DFT results

According to r2SCAN, RhAu5Zn8 (I-4) has a states at Fermi level with spin-orbit coupling of 0.32 per eV per atom.
According to r2SCAN, NdPd2Si (Pnma, No. 62) has a states at the Fermi level per eV per atom of its element (Nd 5d) of 0.58, a states at the Fermi level per eV per atom of its element (Pd 4d) of 0.19 and a states at the Fermi level per eV per atom of its element (Si 3p) of 0.41.
At the r²SCAN+rVV10 level, Ba2GeS4 (Ama2) shows a hole mass (along a) of 1.1 m_e, a hole mass (along c) of 1.5 m_e and a hole mass (along b) of 2.6 m_e.
According to r²SCAN+SOC, holes in Ca3WO6 (C2/m) (remark: The holes are so heavy that they may hop rather than move in bands, which the calculation assumes) has a highest power factor over relaxation time (300 K) of 19 ×10¹⁰ W/(m K² s), a highest power factor over relaxation time (600 K) of 23 ×10¹⁰ W/(m K² s) and a highest power factor over relaxation time (900 K) of 24 ×10¹⁰ W/(m K² s).